First-principles data

| Crystal | Symmetry | System | expt. | Theory | Computed energy band gap [eV] |
|---|---|---|---|---|---|
| K6MgTe4 | P63mc | - | - | r²SCAN+rVV10 | 2.29 |
| Al₂SiS | #122 | +1% [100] uniaxial strain | - | r²SCAN | 1.42 |
| Rh₂NiGe | #225 | - | - | r²SCAN | 0.00 |
| Au₂ZnSiTe₄ | #121 | - | - | r²SCANh | 0.33 |
| Mg₃Hg₂Se₅ | #5 | - | - | DD-r²SCANH with spin-orbit coupling | 2.30 |
| C₇H₇ClO₄ | #2 | at 1 GPa | - | OFR2 | 2.58 |
| In4Al3NAs6 | R3m | +1.5% biaxial strain in the (0001) plane | - | r²SCAN | 0.00 |
| Sc₃N | #193 | - | - | LDA | 0.00 |
| Cu2FeSiSe4 | I-42m | - | - | HSE06 | 2.06 |
| Ni₇Cu₂ | #162 | at 12 GPa | - | PBEsol+DMFT | 0.00 |
| BaSiTeO₆ | #163 | - | - | r²SCAN | 4.21 |
| Ag₄Cl₃Br | #121 | +1.5% [001] uniaxial strain | - | HISS | 3.22 |
| Cu₃SbSe₄ | #215 | - | Cu3SbSe4 (I-42m): band gap = 0.31 eV (298 K) | HSE06 | 0.00 |
| MoSi2-type Au₂Al (100) | - | 10.0 Å slab | bulk Au2Al (phase not stated): band gap = 0 eV (metallic, no gap) | HSE06 | 0.00 |
| Li₃BrCl₂ | #44 | - | - | HSE06 | 6.33 |
| Ga₀.₀₇₇B₀.₉₂₃N | #216 | substitutionally disordered alloy | - | HSE06 | 5.57 |